Sc4IrPd3 in P4/mmm / r²SCAN / states at the Fermi level per eV per atom of its element (Sc 3d) 0.54 / states at the Fermi level per eV per atom of its element (Ir 5d) 0.52 / states at the Fermi level per eV per atom of its element (Pd 4d) 0.19
Ag5Mg4Ca in P4/mmm, No. 123 / r²SCAN / states at the Fermi level per eV per atom of its element (Ca 3d) 0.63 / states at the Fermi level per eV per atom of its element (Ag 4d) 0.029
Ag4Ca4Sr3 in Immm, No. 71 / r²SCAN / states at the Fermi level per eV per atom of its element (Sr 4d) 0.79 / states at the Fermi level per eV per atom of its element (Ca 3d) 0.61 / states at the Fermi level per eV per atom of its element (Ag 4d) 0.025
PtNi2Ta in I-4m2, No. 119 / r²SCAN / states at the Fermi level per eV per atom of its element (Ta 5d) 0.43 / states at the Fermi level per eV per atom of its element (Ni 3d) 0.38 / states at the Fermi level per eV per atom of its element (Pt 5d) 0.17